First-principles data

Ti6InSb2 (P-62m) by SevenNet-l3i5 (machine-learned potential) (remark: doubtful: it relaxed to a cell whose proportions differ from the given one's by over 8%) → cell volume V 169.7 Å³, number of atoms in the cell 9, volume per atom 18.86 Å³